DFT results

C10H11BrN3O3Re in P-1 was studied in r2SCAN+rVV10, where its hull distance equals 192 meV/atom, its E_coh per atom equals 4.98 eV per atom, its theoretical density equals 2.57 g cm⁻³ and its formation energy with SOC equals -0.309 eV per atom.

Li₃V₂O₄F₂ in P2₁/m, no. 11 was studied in r2SCAN+U, where its hull distance equals 79 meV/atom and its theoretical density equals 3.28 g cm⁻³.

C7H12Cl3CuNO in P-1 was studied in r2SCAN+rVV10, where its hull distance equals 101 meV/atom, its E_coh per atom equals 4.29 eV per atom and its theoretical density equals 1.82 g cm⁻³.

FrRb₅F₆ in C2/m, no. 12 was studied in DFT-r2SCAN, where its hull distance equals 9 meV/atom, its theoretical density equals 4.50 g cm⁻³ and its formation energy with SOC equals -2.844 eV per atom.

Within r2SCAN+rVV10, USn2S5 in C2/c is found to have a hull distance of 183 meV/atom, an E_coh per atom of 4.36 eV per atom, a theoretical density of 5.08 g cm⁻³ and a formation energy with SOC of -0.833 eV per atom.

Ce₄RuAt₅ in C2/m, no. 12 was studied in r2SCAN+rVV10 (remark: Two compounds that might be among its lowest competing phases, Ce3RuAt3 (structure by analogy, space group P2_1/m, with 14 atoms in its primitive cell) and Ce6RuAt10 (structure by analogy, space group P-1, with 17 atoms in its primitive cell), went uncalculated, so the energy above the hull may be too low), where its hull distance equals 0.0 meV/atom.

YFeF₆ in Fm-3m, no. 225 was studied in r2SCAN+U, where its hull distance equals 59 meV/atom and its theoretical density equals 3.10 g cm⁻³.

K₃LaSm₂S₆ in C2/m, no. 12 was studied in r2SCAN+rVV10 (remark: 4f levels left out), where its hull distance equals 2 meV/atom and its theoretical density equals 3.80 g cm⁻³.

C₉H₃Cl₂NO₂S in C2/c, no. 15 was studied in r2SCAN+rVV10, where its hull distance equals 347 meV/atom, its E_coh per atom equals 5.24 eV per atom and its theoretical density equals 1.89 g cm⁻³.

Within r2SCAN+U, MgSnVCl₆ in P-31c, no. 163 is found to have a hull distance of 32 meV/atom, a theoretical density of 3.05 g cm⁻³ and a formation energy with SOC of -1.599 eV per atom.

Within r2SCAN+U, CuCr3(PO4)4 in Pm is found to have a hull distance of 41 meV/atom and a theoretical density of 3.89 g cm⁻³.

Within r2SCAN+rVV10, Zr3Sn2S8 in C2/m is found to have a hull distance of 64 meV/atom, an E_coh per atom of 5.16 eV per atom, a theoretical density of 4.02 g cm⁻³ and a formation energy with SOC of -1.347 eV per atom.

Within r2SCAN+rVV10, PdO₂ in P-3m1, no. 164 is found to have a hull distance of 32 meV/atom, an E_coh per atom of 3.85 eV per atom and a theoretical density of 6.89 g cm⁻³. As measured, PdO2 (rutile, P42/mnm) has a density of 7.44 g/cm³ (powder, pycnometric).

C₄H₁₂ORe in C2/c, no. 15 was studied in r2SCAN+rVV10, where its hull distance equals 215 meV/atom, its E_coh per atom equals 4.02 eV per atom, its theoretical density equals 2.82 g cm⁻³ and its formation energy with SOC equals -0.146 eV per atom.

NaFe(PO₄)F in C2/c, no. 15 was studied in r2SCAN+U, where its hull distance equals 0.0 meV/atom and its theoretical density equals 3.53 g cm⁻³.

Within r2SCAN+rVV10, TlLaZnSe3 in Cmcm is found to have a hull distance of 42 meV/atom, an E_coh per atom of 4.06 eV per atom, a theoretical density of 6.23 g cm⁻³ and a formation energy with SOC of -1.304 eV per atom.

Within DFT-r2SCAN, SrHgBe2F8 in C2/m is found to have a hull distance of 48 meV/atom, an E_coh per atom of 4.60 eV per atom, a theoretical density of 4.70 g cm⁻³ and a formation energy with SOC of -3.189 eV per atom.

MnGa₂Br₈ in C2/m, no. 12 was studied in r2SCAN+U+rVV10, where its hull distance equals 0.0 meV/atom and its theoretical density equals 4.10 g cm⁻³.

Li2Dy2ZrS6 in C2/m was studied in DFT-r2SCAN (remark: 4f levels left out), where its hull distance equals 17 meV/atom and its theoretical density equals 4.34 g cm⁻³.

Within r2SCAN+rVV10, GaSnON in Pca2₁, no. 29 is found to have a hull distance of 76 meV/atom, an E_coh per atom of 4.55 eV per atom, a theoretical density of 5.81 g cm⁻³ and a formation energy with SOC of -1.008 eV per atom.

Within r2SCAN+rVV10, VN₃S₂Cl₂ in P-1, no. 2 is found to have a hull distance of 322 meV/atom, an E_coh per atom of 3.91 eV per atom and a theoretical density of 2.61 g cm⁻³.

Within DFT-r2SCAN, Ca₃AlTi₂Si₃O₁₄F in P-1, no. 2 is found to have a hull distance of 4 meV/atom, an E_coh per atom of 6.44 eV per atom and a theoretical density of 3.50 g cm⁻³.

LiAcNH in P4/nmm, no. 129 was studied in DFT-r2SCAN, where its hull distance equals 0.0 meV/atom, its E_coh per atom equals 3.97 eV per atom, its theoretical density equals 7.17 g cm⁻³ and its formation energy with SOC equals -0.916 eV per atom.

Within r2SCAN+rVV10, RbCuHfTeS2 in Cmcm is found to have a hull distance of 45 meV/atom, an E_coh per atom of 4.64 eV per atom, a theoretical density of 5.55 g cm⁻³ and a formation energy with SOC of -1.248 eV per atom.